Computed values

anatase TiO2 in I41/amd, Al on Ti's site next to N on O's site | HSE06 hybrid DFT (remark: Al_Ti–N_O(+6) may not be converged) | metastable transition level above valence band (+6/+5) 2.63 eV | metastable transition level below conduction band (+6/+5) 1.02 eV
GaAs, Si at the As position neighboring an As vacancy defect (Si_As–Vac_As) | r2SCAN meta-GGA | metastable transition level above valence band (+2/+1) 0.18 eV | metastable transition level above valence band (+1/0) -0.08 eV | metastable transition level above valence band (0/-1) 0.88 eV | metastable transition level above valence band (-1/-2) 0.76 eV
rutile GeO2, As at the Ge position (As_Ge) | r2SCAN meta-GGA | metastable transition level above valence band (0/-1) 2.59 eV
rutile SnO2, Al at the Sn position neighboring Ga at the Sn position (Al_Sn–Ga_Sn) | HSE06 hybrid DFT (remark: the host may rearrange around Al_Sn–Ga_Sn(0)) | metastable transition level above valence band (0/-1) 0.78 eV | metastable transition level below conduction band (0/-1) 2.06 eV
beta-Si3N4, C at the Si position neighboring O at the N position (C_Si–O_N) | r2SCAN meta-GGA (remark: C_Si–O_N(-7) can rearrange into a lower defect; the host may rearrange around C_Si–O_N(-7); C_Si–O_N(-7) may not be converged; some electrons of C_Si–O_N(-7) may be the host's own) | metastable transition level above valence band (-6/-7) 4.91 eV
HfZrO4 in Pc, monoclinic, Ga at the Hf position neighboring W at the Hf position (Ga_Hf–W_Hf), an ordered alloy | r2SCAN meta-GGA (remark: some electrons of Ga_Hf–W_Hf(-7) may be the host's own; Ga_Hf–W_Hf(-7) may not be converged; the host may rearrange around Ga_Hf–W_Hf(-7); a level of Ga_Hf–W_Hf may be missing) | metastable transition level above valence band (-6/-7) 4.51 eV
α-Al2O3 in R-3c, La on Al's site next to interstitial H | HSE06 hybrid DFT | metastable transition level above valence band (+1/0) 6.50 eV | metastable transition level below conduction band (+1/0) 1.61 eV | metastable transition level above valence band (0/-1) 4.79 eV | metastable transition level below conduction band (0/-1) 3.32 eV
monoclinic HfO2 in P21/c, Mg on Hf's site next to interstitial Li | HSE06 hybrid DFT (remark: the host may rearrange around Mg_Hf–Li_i(+1)) | metastable transition level above valence band (+1/0) 1.31 eV | metastable transition level below conduction band (+1/0) 4.38 eV
zircon (ZrSiO4), P at the Si position neighboring H in an interstitial position (P_Si–H_i) | HSE06 hybrid DFT | metastable transition level above valence band (+2/+1) 5.53 eV | metastable transition level below conduction band (+2/+1) 0.92 eV | metastable transition level above valence band (+1/0) 3.01 eV | metastable transition level below conduction band (+1/0) 3.44 eV | metastable transition level above valence band (0/-1) 6.15 eV | metastable transition level below conduction band (0/-1) 0.30 eV
hafnon (HfSiO4), B at the Si position neighboring B at the Si position (B_Si–B_Si) | HSE06 hybrid DFT (remark: the host may rearrange around B_Si–B_Si(+1); a lower state of B_Si–B_Si(+1) may be missing; the host may rearrange around B_Si–B_Si(0)) | metastable transition level above valence band (+1/0) 1.73 eV | metastable transition level below conduction band (+1/0) 5.51 eV